Compound	Space group	Functional	Result
WTa2Ge3Si3	C2	r2SCAN	volume of the conventional unit cell (Z = 2) 267.6 Å³
CaMgScIn	F-43m	MS2	unit cell volume (Z = 4) 402.8 Å³
ZnCd2Te3	Cc	HSE06	cell volume V 793.2 Å³; number of atoms in the cell 24; volume per atom 33.05 Å³
Cu5Mo	P-62m	SevenNet-l3i5 (machine-learned potential)	unit-cell volume (6 atoms) 75.41 Å³; volume per atom 12.57 Å³
CuAgZn	I4mm	r2SCAN	volume of the conventional unit cell 84.62 Å³; number of atoms in the cell 6; volume per atom 14.10 Å³
Al3Cu2Ti	P4/mmm	OFR2	unit cell volume 82.88 Å³; number of atoms in the cell 6
SrS2	Immm	r2SCAN	unit cell volume (6 atoms) 160.7 Å³
In2SbAs	P-4m2	PBE	cell volume 132.1 Å³; number of atoms in the cell 4; volume per atom 33.02 Å³
ZnLi	Pm-3m	PET-OMat-S (machine-learned potential)	cell volume V (Z = 1) 29.39 Å³
LiRuIn2	Fm-3m	PBEsol	conventional cell volume (Z = 4) 265.4 Å³
CuLu3GeS7	P6_3	r2SCAN	conventional cell volume (Z = 2) 474.2 Å³
Cu2HgIn2Se4S	Cm	HSE06	cell volume V (20 atoms) 499.7 Å³